## ordered Sr₀.₇₅Ca₀.₂₅O in Pm3̄m
DFT-LDA results
energy of mixing from SrO and CaO in the Fm-3m structure: 39.10 meV/atom